Within r²SCAN+U, AlTaVO6 in P42nm is found to have a V spin moment magnitude (with SOC) of 0.82 μ_B.

The (001) surface of Fe5Ni6Ge in Immm (15.7 Å film) was studied in r2SCAN meta-GGA, where its total magnetic moment per atom equals 1.51 μ_B/atom.

Within r²SCAN+U, cubic NaSr$_{15}$Co$_8$Nb$_8$O$_{48}$ in F$\bar{4}$3m is found to have a heat of formation of -2.74 eV per atom.

rhombohedral LaCuO$_3$ was studied in MS1, where its DOS within ~0.4 eV of E$_F$ equals 0.231 states/eV per atom.

The (11-21) surface of CrGe2 in P6222 was studied in r2SCAN meta-GGA, where its surface energy γ equals 0.73 J/m2.

Within r2SCAN meta-GGA, monoclinic Ag$_2$HgGeS$_4$ in Pc is found to have an Ag phonon band center of 67 cm^-1, a Hg phonon band center of 53 cm^-1, a Ge phonon band center of 203 cm^-1 and a S phonon band center of 247 cm^-1.

Within r2SCAN meta-GGA, cubic NbCrMnAl in F$\bar{4}$3m is found to have a Drude plasma energy ħΩ_p of 0.44 eV, a root mean square (RMS) electron velocity on the Fermi surface of 2.80 ×10⁵ m/s, a ρ$_0$ × λ of 804 ×10⁻¹⁶ Ω m² and a spin polarization P of the electric current of -100 %.

A selenium-on-oxygen antisite defect in orthorhombic YBO$_2$Se in Cmc2$_1$ (site 4a at 0 0.12 0.52) was studied in r²SCAN with HSE06 band edges, where its number of unpaired electrons (q = +2) equals 0.00, its number of unpaired electrons (q = +1) equals 1, its number of unpaired electrons (q = 0) equals 0.00 and its number of unpaired electrons (q = -1) equals 1.

Within r²SCAN+U, tetragonal BaNdFe$_2$O$_5$ in P4/mmm is found to have an electron DOS effective mass of 8.2 m0, a N$_C$ (300 K) of 5.9e+20 cm⁻³, an energy offset of the next same-spin conduction band of 0.47 eV, a hole effective mass of 1.8 m0, a m$_h$* (DOS) of 7.5 m0 and an effective density of states for holes at T = 300 K of 5.2e+20 cm⁻³.

Within rev-vdW-DF2, alpha-lead(II) oxide is found to have a frequency of the lowest Γ-point optical mode (negative values denote imaginary frequencies) of 81.73 cm^-1, an average lattice thermal conductivity at 300 K of 6.878 W/(m K), a basal-plane (⊥ c) lattice thermal conductivity at T = 300 K of 9.623 W/(m K), a κ$_L$,c(300 K) of 1.389 W/(m K) and a direction-averaged lattice contribution to the thermal conductivity at 300 K with every element isotopically pure of 6.886 W/(m K). As measured, PbO (phase not stated) has a thermal conductivity of 2.9 W/(m K) (polycrystal, 311 K), a thermal conductivity of 2.77 W/(m K) (ceramic, 311 K, bulk density 7.98 g/cm3, not fully dense) and a thermal conductivity of 2.77 W/(m K) (ceramic, 310.9 K, bulk density 7.98 g/cm3).

orthorhombic MgPdAl in Pnma was studied in r2SCAN meta-GGA, where its number of electrons in occupied 4d states per Pd atom equals 9.5, its Pd 4d-band center vs. E$_F$ (occupied states) equals -3.81 eV, its number of electrons in occupied 3p states per Al atom equals 2.6 and its Al 3p-band center vs. E$_F$ (occupied states) equals -3.22 eV.

Within r2SCAN meta-GGA, Sc6Ni2N in P21/c is found to have a theoretical energy band gap of 0.00 eV.

orthorhombic MoPtAl in Cmmm was studied in optB88-vdW, where its DOS within ~0.2 eV of E$_F$ equals 0.483 states/eV per atom.

Within r2SCAN meta-GGA, Ti/Cd$_2$SeTe (001) is found to have an interface energy of -0.764 J/m2.

trigonal Ni$_3$Zn$_2$Ge in P$\bar{3}$m1 was studied in r2SCAN meta-GGA, where its number of electrons in occupied 4p states per Ge atom equals 3.5 and its Ge 4p-band center vs. E$_F$ (occupied states) equals -4.76 eV.

Within r2SCAN meta-GGA, tetragonal YMg$_2$Ga$_9$ in P4/mmm is found to have an unscreened intraband plasma energy of 7.24 eV, a lowest unscreened intraband plasma energy over electric-field directions of 6.68 eV, a lowest-energy plasmon of 13.93 eV, a LSPR quality factor −ε′/ε″ (λ = 633 nm) of 1.3, a percentage of solar radiation absorbed by an opaque slab of 17 % and a visible light transmittance of a 10 nm film of 11 %.

K2Cu3P4O12F4 in P21/c was studied in r²SCAN shifted to the HSE06 gap, where its n at 589 nm along the indicatrix axis 20° from the crystallographic c axis equals 1.57, its index of refraction at 589 nm along a principal axis tilted 17° from a equals 1.61 and its refractive index n$_b$ at 589 nm equals 1.64.

orthorhombic HgCdAsCl in Pmma was studied in r²SCAN+rVV10, where its heat of formation equals -0.55 eV per atom.

Within DFT (PBEsol), trigonal CsYS$_2$O$_8$ in P$\bar{3}$m1 is found to have a bulk modulus B of 26 GPa.

Within r²SCAN + spin-orbit coupling, monoclinic C$_6$H$_6$N$_6$S in P2$_1$/c is found to have a valence-band spin splitting of 0.00 meV, a VB spin-splitting coefficient α of 0.00 eV Å, a conduction-band spin splitting of 0.00 meV and a conduction-band spin-splitting coefficient α of 0.00 eV Å.

A silicon-on-germanium antisite defect in monoclinic CaGeSiO$_5$ in C2/c was studied in r²SCAN with HSE06 band edges, where its number of unpaired electrons (q = +1) equals 1 and its number of unpaired electrons (q = 0) equals 0.00.

Within DFT (PBEsol), scheelite-type zirconium germanate is found to have a frequency of the lowest Γ-point optical mode (negative values denote imaginary frequencies) of 159.3 cm^-1, an average lattice thermal conductivity at 300 K of 11.40 W/(m K), a basal-plane (⊥ c) lattice thermal conductivity at T = 300 K of 12.93 W/(m K), a κ$_L$,c(300 K) of 8.343 W/(m K) and a direction-averaged lattice contribution to the thermal conductivity at 300 K with every element isotopically pure of 11.62 W/(m K).

tetragonal Na$_2$GaAlSe$_4$ in I$\bar{4}$ was studied in r²SCAN+rVV10 shifted to the HSE06 gap, where its refractive index at 589 nm (E ⊥ c) equals 2.35 and its refractive index for 589 nm light polarised parallel to the c-axis equals 2.28.

Within r2SCAN meta-GGA, the (110) surface of LiZr2Co4Pd2In3 in Immm is found to have a work function φ of 4.04 eV.